Simulation summary

- Ga2Ta3 (P4/mbm, tetragonal), along: 1 0 0: r2SCAN ideal tensile strength (ITS) 24.0 GPa, elongation at peak tensile stress 16 %